[r²SCAN] Ba6Zn5 (No. 71): unit cell volume (Z = 2) = 815.8 Å³
[AM05] In3Sb2As (No. 119): unit cell volume (12 atoms) = 391.8 Å³
[r²SCAN+rVV10] SrCaS2 (No. 166): unit cell volume (hexagonal axes) = 299.9 Å³, number of formula units Z = 3
[GGA-PBEsol] BaCa3Ag4Se2Te2F4 (No. 107): unit cell volume = 640.2 Å³, number of formula units Z = 2
[MACE-MPA-0 (machine-learned potential)] Pb3Te4 (No. 12): unit cell volume (Z = 2) = 506.9 Å³
[PET-OMAD-S (machine-learned potential)] BaCa (Pmmn): unit cell volume = 193.1 Å³, number of formula units Z = 2, volume per atom = 48.27 Å³
[r²SCAN] LiGe2As3 (No. 9): unit cell volume (24 atoms) = 549.4 Å³, volume per atom = 22.89 Å³
[MACE-MPA-0 (machine-learned potential)] Mn2Pd3Ni (No. 12): unit cell volume (Z = 2) = 175.2 Å³
[GGA-PBE] Y4CoPt6Ga6 (No. 229): unit cell volume (Z = 2) = 611.0 Å³
[SOGGA] ZrMoRu (No. 107): unit cell volume (6 atoms) = 98.12 Å³
[r²SCAN] MgNi5As2 (No. 71): unit cell volume (16 atoms) = 210.1 Å³
[r²SCAN] Zr5Cu2Al (No. 139): unit cell volume = 304.8 Å³, number of formula units Z = 2
[r²SCAN+U] PtTiCl6 (No. 98): unit cell volume = 4553 Å³, number of atoms in the cell = 128
[PET-OMat-S (machine-learned potential)] ZrTaSiGe (Pmm2): unit cell volume = 140.8 Å³, number of atoms in the cell = 8
[optB88-vdW] NbIrSi (Pnma): unit cell volume (Z = 4) = 182.6 Å³
[r²SCAN] RbPN2 (I-42d): unit cell volume = 209.1 Å³, number of atoms in the cell = 16
[GGA-PBE] Ni3Al4 (C2/m): unit cell volume = 202.8 Å³, number of formula units Z = 2, volume per atom = 14.49 Å³
[GGA-PBEsol] LiGa3 (Pm-3m): unit cell volume (4 atoms) = 63.56 Å³, volume per atom = 15.89 Å³
[LDA] AlBN2 (P-62m): unit cell volume = 126.8 Å³, number of formula units Z = 3, volume per atom = 10.56 Å³
[r²SCAN] AlIn5PAs5 (No. 6): unit cell volume (12 atoms) = 323.7 Å³
[MACE-MPA-0 (machine-learned potential)] BaSr2CdTe4 (P2/m): unit cell volume = 299.0 Å³, number of atoms in the cell = 8
[GGA-PBEsol] KVH2Cl2 (No. 123): unit cell volume (6 atoms) = 105.6 Å³
[AM05] Pt3PdSi2 (C222): unit cell volume = 181.8 Å³, number of formula units Z = 2
[r²SCAN] Cu2HgSiTe4 (Pmn21): unit cell volume = 448.1 Å³, number of atoms in the cell = 16